First-principles data

Compound	Symmetry	Method	Result
Ba(110) on W-ended WC(0001) (tungsten carbide structure)	-	r2SCAN+rVV10	work of interfacial separation per unit area 1.94 J m-2; min(W_sep, 2γ_metal) 0.80 J m-2; θ_c 0 deg; interfacial distance 3.06 Å
L12 Pd₃Au	-	GGA-PBEsol	electron-phonon interaction constant lambda 0.237; electron mean free path λ (300 K) 15.99 nm
Mg2HfNi9	R-3m	r²SCAN	NN Ni–Ni separation 2.34 Å; NN Hf–Ni separation 2.73 Å; NN Mg–Ni separation 2.74 Å
Li₂AgBiCl₆	R3, rhombohedral	r2SCAN+SOC	spin splitting of the valence band 13 meV; linear spin-splitting coefficient for holes 0.11 eV Å; spin splitting Δ_CB 120 meV